Simulation summary

compound  space group  case  functional  result
Cr3Ge  Fm-3m  -  hybrid DFT (HSE06)  density of states within about 0.2 eV of the Fermi energy 0.418 states/eV per atom; spin polarization near the Fermi level -98.50 %; maximum atom-resolved spin moment 3.171 μ_B
OsSi2  Fm-3m, no. 225  fixed FeSi2 cell  AM05  wavenumber of the lowest-lying optical phonon at the Brillouin zone centre (negative if imaginary) 390.1 cm^-1
AlTe  R-3m, no. 166  -  vdW-DF2  wavenumber of the lowest-lying optical phonon at the Brillouin zone centre (negative if imaginary) 49.55 cm^-1
rutile IrO2  -  Ir 4f, reference: iridium, in space group 225  DFT (r2SCAN)  EB referred to the Fermi level 61.61 eV; core-level shift 0.81 eV; core-level shift excluding final-state screening 0.59 eV; screening contribution to ΔEB 0.22 eV